Simulation summary

compound; symmetry; case; theory; remark; result; experimental value
trigonal PdPt₃Y₂Si₂; No. 156; -; PBEsol; -; resistivity ρ at 300 K 20 μΩ cm; -
Ca2TeI2; R-3m; -; r²SCAN+rVV10; -; average volume per atom 37 Å^3/atom; -
Ag2MgSnS4; P-42m; electrons; r²SCAN+SOC; The undoped crystal's own electrons and holes change the coefficient by 10 μV/K or more up to 10¹⁸ per cm³ at 900 K, and the second set's often at heavier doping and lower temperature too. Those values hang on the gap, and on giving electrons and holes the same relaxation time. r2SCAN usually makes a gap too narrow. HSE06 gives these bands a gap of 1.58 eV; "thermopower S with 1e+18 carriers/cm³ at 900 K -485 μV/K; thermopower S with 1e+19 carriers/cm³ at 900 K -319 μV/K; thermopower S with 1e+20 carriers/cm³ at 900 K -156 μV/K"; -
monoclinic PbSn₂Ca₃Te₆; No. 12; biaxially strained by +0.5% in the (001) plane; DD-r²SCANH+SOC; -; calculated bandgap 0.2 eV; -
GeO2; P1; -; r²SCAN; -; "hole mass 5° off [11̄0] 4.6 m_0; effective hole mass along a direction tilted 7° from the normal to the a–b plane 10 m_0"; -
orthorhombic SeBr₃Cl; No. 31; -; r²SCAN+SOC; -; "SOC-induced valence-band spin splitting 14 meV; spin-splitting parameter α of the valence band 0.24 eV Å; spin splitting of the conduction band 0.00 meV"; -
GeSb2O5; Cmc21; -; HSE06; -; calculated smallest direct gap 3.62 eV; -
tetragonal Au₂Ir₄Sc₃Lu₂K; No. 123; -; PBEsol; -; E_form -0.8 eV atom⁻¹; -
Mg2PdSn; P4/mmm; -; r²SCAN; -; "ratio of absorption cross-section to particle volume for a small sphere suspended in water at wavelengths of 400 to 700 nm 19 μm²/μm³; ratio of absorption cross-section to particle volume for a small sphere suspended in water at wavelengths of 700 to 1350 nm 1.7 μm²/μm³"; -
rhombohedral Al₂AgY; No. 166; -; r²SCAN; -; N(E_F) 0.51 per eV per atom; -
monoclinic Os₃Ru₃W₂; No. 6; -; r²SCAN; -; average volume per atom 14 Å^3/atom; -
tetragonal Al₂CuAgS₄; No. 121; -; r²SCAN; -; "frequency of the highest phonon mode 497 cm-1; highest longitudinal-optic mode frequency at the Brillouin zone centre 495 cm-1; average phonon wavenumber 239 cm-1; Debye temperature from the mean lattice vibrational frequency 459 K; widest phononic band gap 44 cm-1; ZPE 44.5 meV per atom"; -
alpha-SnWO₄; -; -; r²SCAN; -; calculated direct band gap 1.375 eV; SnWO4 (β, cubic, P213): band gap 2.6 eV
tetragonal Pt₂NbLi; No. 123; -; LAK; -; electronic density of states near the Fermi level (within about 0.2 eV) 0.600 states/eV per atom; -
rhombohedral Bi₃SbTe₆; No. 166; -; r²SCAN+rVV10; -; "hole effective mass in the ab plane 0.16 m_0; hole effective mass along c 0.49 m_0"; -
orthorhombic CdRb₂O₂; No. 72; -; HSE06; without LO-TO splitting; highest phonon wavenumber at q = 0 (without LO–TO splitting) 430 cm-1; -
monoclinic osmium tetracarbonyl dichloride (OsC₄O₄Cl₂); No. 15; -; r²SCAN+rVV10; -; bulk modulus 12 GPa; -
rhombohedral Ca₂AtBr₃; No. 166; -; r²SCAN+rVV10; -; "hole effective mass in the ab plane 2.1 m_0; hole effective mass along c 0.80 m_0"; -
monoclinic Ga₂BaBr₈; No. 13; -; r²SCAN+rVV10; -; "energy above the ground-state hull 0.0 meV per atom; cohesive energy per atom 3.22 eV atom⁻¹; crystallographic density D_x 3.98 g/cm3"; -
monoclinic triiron tetraselenide; -; -; r²SCAN+rVV10; -; "single-axis rms displacement u_rms (Fe, 0 K) 0.052 angstrom; single-axis rms displacement u_rms (Se, 0 K) 0.043 angstrom"; -
W4MoSi10; Immm; neutral Mo-on-W antisite (site 1 of 2), 30-atom cell; PBEsol; -; electronic density of states near the Fermi level (within about 0.4 eV) 0.124 states/eV per atom; -
tetragonal CuNaTe; No. 129; neutral Te vacancy defect (v_{Te}), under tellurium-rich conditions; r²SCAN; -; "unrelaxed E_form 3.60 eV; total moment difference (final − initial) 0.0 μ_B"; -
monoclinic GaSrGe₃; No. 11; -; r²SCAN; -; "Ga 4s electron count per atom (filled states) 1.1; E_F-referenced center of mass of the occupied Ga 4s partial DOS -7.34 eV; Ga 4p electron count per atom (filled states) 2.1; E_F-referenced center of mass of the occupied Ga 4p partial DOS -4.23 eV; Ge 4s electron count per atom (filled states) 1.4; E_F-referenced center of mass of the occupied Ge 4s partial DOS -9.06 eV"; -
tetragonal AuPd₅P; No. 123; -; r²SCAN; metallic, and in good metals electrons carry most of the heat; "bulk-to-shear modulus ratio 3.53; longitudinal sound velocity v_L 4.54 km s⁻¹; shear wave velocity 2.06 km s⁻¹; Debye velocity 2.32 km s⁻¹; θ_Debye 279 K; κ_ph,min 0.78 W/mK"; -
monoclinic CdZn₅MgTe₇; No. 8; -; PBEsol; -; minimum optical phonon frequency ω_min at the Γ point (imaginary modes negative) 27.43 cm-1; -
triclinic V₅MnMgO₁₂; No. 1; -; r²SCAN+U; -; average volume per atom 12 Å^3/atom; -
monoclinic Sn₂RuSr; No. 11; -; r²SCAN; -; "unscreened intraband plasma energy 2.98 eV; minimum unscreened plasma energy over polarizations 2.61 eV; lowest plasmon energy ħω_pl 13.56 eV; solar absorptivity of the opaque material 50 %; visible light transmittance of a 10 nm film 30 %; spectral width of the hyperbolic regime 0.00 eV"; -
orthorhombic CdCu₂GeTe₂S₂; No. 42; -; r²SCAN; -; E_form -0.3 eV atom⁻¹; -
tetragonal Ga₄Zn₃AgLa₂; No. 115; -; r²SCAN; -; "unscreened intraband plasma energy 4.77 eV; minimum unscreened plasma energy over polarizations 4.24 eV; lowest plasmon energy ħω_pl 13.09 eV; plasmonic quality factor −ε_1/ε_2 at 633 nm 0.08; solar absorptivity of the opaque material 39 %; visible light transmittance of a 10 nm film 21 %"; -
monoclinic NpICl₃; No. 11; -; r²SCAN+rVV10; -; net spin moment 0.0 Bohr magnetons per atom; -
hexagonal Sc₅Si₃; No. 193; Ca-on-Sc substitution (Ca_{Sc}) (8-fold site), 1-in-30 replacement; LDA; -; electronic density of states near the Fermi level (within about 0.4 eV) 0.699 states/eV per atom; -
amorphous O₆₀In₄₀; -; Gd-on-In substitution (Gd_{In}), mean value for the sites sampled; HSE06; "this method missed its lab check; a learned potential made the glass"; "vertical charge transition level above the VBM, charge +1 to 0 2.28 eV; vertical transition level (+1 → 0), depth below the conduction band minimum -0.12 eV"; -